{"formula": "La2Au3As3", "sg": "P63/mcm", "xc": "r2SCAN+rVV10", "As 4s electron count per atom (filled states)": 1.6, "centre of gravity of the occupied As 4s states with respect to the Fermi energy [eV]": -11.37, "As 4p electron count per atom (filled states)": 3.9, "centre of gravity of the occupied As 4p states with respect to the Fermi energy [eV]": -3.21}
{"formula": "GaF3", "sg": "Fd-3m", "xc": "DFT-r2SCAN", "Ga 4s electron count per atom (filled states)": 0.4, "occupied Ga 4s band center relative to the valence band maximum [eV]": -5.12, "Ga 4p electron count per atom (filled states)": 0.6, "occupied Ga 4p band center relative to the valence band maximum [eV]": -2.84, "F 2p electron count per atom (filled states)": 5.6, "occupied F 2p band center relative to the valence band maximum [eV]": -1.34}
{"formula": "Na6SrI8", "sg": "Fm-3m", "xc": "r2SCAN+rVV10", "I 5p electron count per atom (filled states)": 5.7, "occupied I 5p band center relative to the valence band maximum [eV]": -0.97}
{"formula": "Pa2NpO7", "sg": "R-3m", "xc": "DFT-r2SCAN", "Np 5f electron count per atom (filled states)": 3.8, "occupied Np 5f band center relative to the valence band maximum [eV]": -0.77, "O 2p electron count per atom (filled states)": 4.6, "occupied O 2p band center relative to the valence band maximum [eV]": -3.43}